First-principles data

La3BiO6 (space group I213), temperature: 300 by Boltzmann equation in r2SCAN → directionally averaged lattice thermal conductivity κL at room temperature from the r2SCAN phonon BTE 1.71 W/mK, smallest principal value of the lattice thermal conductivity tensor at room temperature calculated with the r²SCAN functional 1.71 W/mK, lattice thermal conductivity anisotropy κ_max/κ_min at room temperature (r2SCAN) 1, mean phonon Γ/ω (r2SCAN, 300 K) 5.3 %, proportion of κL due to wave-like phonon tunnelling at room temperature (Boltzmann equation, r2SCAN) 36.59 %
Hf2ZrN4 (space group R-3m), temperature: 300 by Boltzmann equation in r2SCAN → directionally averaged lattice thermal conductivity κL at room temperature from the r2SCAN phonon BTE 6.71 W/mK, smallest principal value of the lattice thermal conductivity tensor at room temperature calculated with the r²SCAN functional 5.46 W/mK, lattice thermal conductivity anisotropy κ_max/κ_min at room temperature (r2SCAN) 1.3, mean phonon Γ/ω (r2SCAN, 300 K) 3.5 %, proportion of κL due to wave-like phonon tunnelling at room temperature (Boltzmann equation, r2SCAN) 7.42 %
tungsten sulfoselenide (WSeS) (space group P-3m1), temperature: 300 by Boltzmann equation in r2SCAN+D4 → directionally averaged lattice thermal conductivity κL at room temperature from the r2SCAN phonon BTE 71.67 W/mK, lowest directional κL at room temperature (r2SCAN, phonon BTE) 0.58 W/mK, lattice thermal conductivity anisotropy κ_max/κ_min at room temperature (dispersion-corrected r2SCAN) 183.4, mode-averaged phonon linewidth normalized by frequency at room temperature in r2SCAN with van der Waals corrections 0.2 %, proportion of κL due to wave-like phonon tunnelling at room temperature (Boltzmann equation, r2SCAN) 0.00 %
ordered In0.5Al0.5Sb (space group I-42d), temperature: 300 by Boltzmann equation in r2SCAN+rVV10 → directionally averaged lattice thermal conductivity κL at room temperature from the r2SCAN phonon BTE 14.92 W/mK, lowest directional κL at room temperature (r2SCAN, phonon BTE) 13.74 W/mK, anisotropy factor κ_lat(max)/κ_lat(min) at room temperature from the BTE with the r2SCAN meta-GGA 1.13, average phonon broadening relative to mode frequency at room temperature from the BTE with the r2SCAN functional 0.60 %, proportion of κL due to wave-like phonon tunnelling at room temperature (Boltzmann equation, r2SCAN) 0.65 %